We ran DFT (r2SCAN) on cubic RhAsTe (P2_13) and found that its isochoric specific heat at 298 K is 0.229 J/(g K).